Calculated properties

crystal, space group, theory, remark, top zone-centre optical mode [cm-1]
AsGa2InN2, "Imm2, #44", PBEsol, without LO-TO splitting, 526